Simulation summary

At the DFT-PBE level, Al1 C2 Nb3 (P63/mmc) shows a unit cell volume (12 atoms) of 162.0 Å³. At the DFT-HSE06 level, Ge1 Hf1 N4 Sn2 (Cm) shows a unit cell volume (Z = 2) of 245.1 Å³. At the DFT-r2SCAN level, SrCoF6 (R-3m) shows a unit cell volume (hexagonal axes) of 302.4 Å³ and a number of atoms in the cell of 24. At the DFT-HSE06 level, O4 P1 Sb1 (Cm) shows a unit cell volume (Z = 2) of 176.6 Å³.